## Ba$_5$Pt$_2$In (I4/mcm, tetragonal)
r2SCAN results
saturation magnetization: 0.010 T
spin polarization at the Fermi level: 4 %

## Sc2RuPt (P4/mmm), +2% biaxial strain in the (100) plane
PBEsol results
mean atomic volume: 17 Å3/atom

## TaNb14Ir (Cmmm)
r2SCAN results
remark: metallic, and in good metals electrons carry most of the heat
Pugh's ratio B/G: 6.39
longitudinal sound velocity: 4.80 km/s
transverse speed of sound: 1.73 km/s
average speed of sound: 1.96 km/s
Debye temperature (Θ$_D$): 224 K
minimum lattice thermal conductivity κ$_{min}$: 0.68 W/mK

## orthorhombic chromium vanadate (Cmcm, orthorhombic), temperature: 300, grain: 50, mass of: V, mass: 31.0
Boltzmann equation in r²SCAN+U, with V's mass set to 31 results
remark: without scattering by spins
average lattice thermal conductivity at 300 K (BTE, r2SCAN+U) with the atomic mass of one element changed: 29.35 W/mK
phonon thermal conductivity κ$_{ph}$ in the best heat-conducting direction at 300 K with the mass of one atomic species altered (Boltzmann transport, r2SCAN with a Hubbard U correction): 30.88 W/mK
lattice thermal conductivity along the least conductive direction at 300 K (BTE, r2SCAN+U, atomic mass of one element modified): 27.07 W/mK
lattice thermal conductivity anisotropy ratio κ$_{max}$/κ$_{min}$ at 300 K (BTE, r2SCAN+U, one element's mass changed): 1.14
average κ$_L$ without isotope scattering at 300 K (r2SCAN+U BTE, one element's mass changed): 29.57 W/mK
a-axis lattice thermal conductivity at 300 K (BTE, r2SCAN+U, atomic mass of one element modified): 30.12 W/mK

## LiTlF4 (I41/a)
r2SCAN results
elastic stiffness C11: 122 GPa
elastic stiffness C12: 62.9 GPa
elastic stiffness C13: 65.9 GPa
elastic stiffness C33: 154 GPa
elastic stiffness C44: 28.4 GPa
elastic stiffness C66: 13.9 GPa

## Zn$_2$Fe$_3$CrO$_8$ (R$\bar{3}$m, rhombohedral)
r²SCAN+U and HSE06 results
static dielectric constant: 13

## La$_2$Fe$_2$In (Immm, orthorhombic)
r2SCAN results
net spin moment: 0.0 μ_B/atom

## CsGdO$_2$ (P6$_3$/mmc, hexagonal)
r2SCAN results
heat of formation: -2.8 eV atom⁻¹

## Li$_2$Sn$_2$Se$_3$ (C2/m, monoclinic)
PET-MAD-S 1.6 (machine-learned potential) results
bulk modulus: 23 GPa

## a-Dy$_{0.7}$Mg$_{0.3}$O$_{1.35}$/GaN gate stack
dielectric-dependent PBE0 results
remark: a learned potential made the glass; 4f levels left out
calculated insulator bandgap E$_g$: 5.577 eV

## K2Dy4Cu4S9 (C2/m)
r2SCAN results
elastic stiffness C11: 99.6 GPa
elastic stiffness C12: 42.0 GPa
elastic stiffness C13: 36.6 GPa
elastic stiffness C22: 133 GPa
elastic stiffness C23: 23.8 GPa
elastic stiffness C33: 115 GPa

## Tutton salt Rb$_2$Co(SO$_4$)$_2$·6H$_2$O
r²SCAN+U results
mean Bader effective charge Q$_B$ of Rb: 0.91 e
mean Bader effective charge Q$_B$ of Co: 1.48 e
mean Bader effective charge Q$_B$ of H: 0.64 e
mean Bader effective charge Q$_B$ of S: 4.06 e
mean Bader effective charge Q$_B$ of O: -1.36 e

## NaCuO$_2$ (sodium cuprate(III)) (Fd$\bar{3}$m, cubic)
HSE06 results
heat of formation: -0.9 eV atom⁻¹

## anatase titanium dioxide (I4$_1$/amd, tetragonal), nearest-neighbor V$_{\mathrm{Ti}}$–F$_{\mathrm{O}}$ pair
HSE06 results
remark: the host may rearrange around F_O–v_Ti(+2); the host may rearrange around v_Ti(0)
E$_b$ (energy released on pairing) for Fermi level at the host's own trapped hole's level: 0.80 eV

## La$_3$AuC (P2$_1$/m, monoclinic)
r2SCAN results
bare intraband plasma frequency ħω_p: 2.35 eV
lowest of the three principal unscreened plasma energies: 2.19 eV
ħω of the lowest plasmon: 11.10 eV
solar absorptance at zero transmittance: 47 %
T$_{vis}$ of a 10 nm film: 31 %
hyperbolic window width: 0.00 eV

## CsSn$_4$Bi$_3$ (P4/mmm, tetragonal)
HSE03 results
calculated bandgap energy: 0.0 eV

## K$_2$Mn$_3$Cl$_8$ (R$\bar{3}$m, rhombohedral)
HSE06 results
calculated bandgap energy: 4.9 eV

## Ta$_2$PtAl$_3$ (R$\bar{3}$m, rhombohedral)
r²SCAN-L results
remark: doubtful: it includes the strain energy of another functional's geometry
heat of formation: -0.6 eV atom⁻¹

## Mg$_2$WRh$_3$ (P4/mmm, tetragonal)
r2SCAN results
bare intraband plasma frequency ħω_p: 5.94 eV
lowest of the three principal unscreened plasma energies: 5.60 eV
ħω of the lowest plasmon: 12.72 eV
−ε′/ε″ (633 nm): 0.37
solar absorptance at zero transmittance: 36 %
T$_{vis}$ of a 10 nm film: 23 %

## Hf$_2$Ir$_3$Si (R$\bar{3}$m, rhombohedral)
r2SCAN results
resistivity–mean free path product along the worst axis: 17.1 ×10⁻¹⁶ Ω m²

## Ba$_2$YAlSe$_5$ (P$\bar{1}$, triclinic), V$_{\mathrm{Al}}$ center
HSE06 results
transition level (+/−) above E$_v$: 1.01 eV
transition level (+/−) below E$_c$: 1.52 eV
double acceptor level (−/2−) above E$_v$: 1.75 eV
double acceptor level (−/2−) below E$_c$: 0.79 eV
triple acceptor level (2−/3−) above E$_v$: 1.87 eV
triple acceptor level (2−/3−) below E$_c$: 0.66 eV

## La$_2$(CN$_2$)$_3$ (R$\bar{3}$c, rhombohedral)
r2SCAN results
V$_{zz}$ at the La nucleus: 2.40 ×10²¹ V/m²
EFG asymmetry parameter η at the La site: 0.00
absolute value of the nuclear quadrupole coupling constant of lanthanum: 12.0 MHz
max. NQR freq. (La): 2.56 MHz
V$_{zz}$ at the C nucleus: -4.07 ×10²¹ V/m²
EFG asymmetry parameter η at the C site: 0.07

## Zr$_3$CuO (Cmcm, orthorhombic)
r2SCAN results
ε$_1$ at 633 nm: -1.2
ε″(633 nm): 23

## CaRu$_6$P$_4$ (P$\bar{6}$m2, hexagonal)
r2SCAN results
⟨ε$_2$^inter⟩ (800–2500 nm): 41